Pd₃NbMg₂ (space group #123)
functional: r2SCAN meta-GGA
unit cell volume: 94.45 Å³
number of formula units Z: 1

Ag₂BaBSe₄ (space group #121)
functional: r2SCAN meta-GGA
unit cell volume: 377.1 Å³
number of formula units Z: 2
volume per atom: 23.57 Å³